Ag16Mg7PdSi8Se32 in No. 8; HSEsol; magnetic moment 0.00 μB/formula unit
Cu2ZnI2Cl4 in No. 3; r2SCAN+rVV10; net moment 0.00 μB/formula unit
Nb3VN4 in No. 221; WC (remark: another spin order may be lower); total magnetization 0.99 μB per formula unit
Pb2TeSe in No. 6; r2SCAN+rVV10; total magnetic moment per formula unit 0.00 μB
Cs2K8U5O20 in No. 87; r2SCAN+rVV10; net moment per formula unit 0.00 μB
CuMnAs in No. 25; PBE (remark: another spin order may be lower); net moment per formula unit 2.81 μB
PdSnF8 in No. 12; rev-vdW-DF2; magnetic moment 0.00 μB/formula unit
LiFeF4 in I41/amd; PBEsol (remark: not the ground state); net magnetic moment 5.00 μB/formula unit
YCo2As2 in No. 139; HSE06; total magnetic moment 1.85 μB/formula unit
MgGe28MoTe6Se24 in P1; r2SCAN (remark: the magnetic order is undecided); magnetic moment per formula unit 3.35 μB
RbBiAuCl6 in C2; r2SCAN+rVV10; magnetic moment 0.00 μB per formula unit
NaMgCuF6 in No. 149; PBEsol (remark: other calculations of this phase find no net moment); total magnetic moment per formula unit 2.00 μB